Within EAM (force field), AgMo3 [P4/mmm] (remark: doubtful: it relaxed to a cell whose proportions differ from the given one's by over 8%) is found to have a softest optical mode frequency at q = 0 (negative if unstable) of 137.0 cm⁻¹.

Within r²SCAN, HfCoH3 [Cmcm] is found to have a largest atom-resolved magnetic moment of 1.06 Bohr magnetons, a magnetization of 0.00 T, a magnitude of the spin polarisation of the Fermi-level density of states of 0.0 % and a magnetic energy difference ΔE = E_other − E_FM (lowest-energy other order) of -52 meV per magnetic atom.